## BaTeS3 (space group #62), (001) surface, 16.5 Å thick layer
hybrid DFT (HSE06) results
calculated minimum direct band gap: 2.917 eV